Hf₂CdCaO₆ in R-3 by r2SCAN => conventional cell volume (hexagonal axes) 799.2 Å³, number of formula units Z 6
FePtCa₂N in P4/mmm by r2SCAN => conventional cell volume (Z = 1) 89.81 Å³
SnPd₂BaAs in I4/mmm by r2SCAN => conventional cell volume (20 atoms) 451.6 Å³, volume per atom 22.58 Å³
Zn₄SO₃ in P-43m by PBEsol => conventional cell volume (8 atoms) 106.9 Å³
magnesium sulfide (MgS) in Pmmn by PET-OMAD-S (machine-learned potential) => conventional cell volume (12 atoms) 291.5 Å³, volume per atom 24.29 Å³
Pt₂YGe in Pnma by MACE-MPA-0 (machine-learned potential) => conventional cell volume (Z = 4) 295.8 Å³, volume per atom 18.49 Å³
TlPt₆Cr in P4/mmm by revTPSS => conventional cell volume (8 atoms) 123.6 Å³
Cu3Au-type Ir₃Ta by r2SCAN+D3(BJ) => conventional cell volume 58.61 Å³, number of formula units Z 1